Calculated properties

compound	space group	system	functional	result
ordered Sr0.5Ca1.5LaSbO6	P1	-	r2SCAN	shear modulus 65.7 GPa; Young's modulus 169 GPa; Poisson ratio 0.29; density 5.51 g/cm³; hydrostatic bulk modulus 133 GPa; universal anisotropy index 0.17
LaScS3	Pnma	-	r2SCAN	isochoric specific heat at 298 K 0.408 J/(g K)
HfNb2N	P4/nmm	+2% biaxial strain in the (001) plane	r2SCAN	lowest optical phonon at the zone centre (negative if imaginary) 75.35 cm⁻¹
FeCo4Al3	P4/mmm	-	r2SCAN	density 6.79 g/cm³; energy above competing phases 21 meV/atom; cohesive energy 4.74 eV/atom; states at Fermi level 0.23 per eV per atom